DFT results

Calculations on Sc₂As (space group P-62m) with r²SCAN yield a magnetization M of 0.3 μB/atom.

Calculations on lanthanum trialuminide (LaAl₃) (space group Pm-3m) with PBEsol (remark: doubtful) yield an electronic density of states near the Fermi level (within about 0.2 eV) of 0.465 states/eV per atom and an average v_F of 5.865 10⁵ m/s.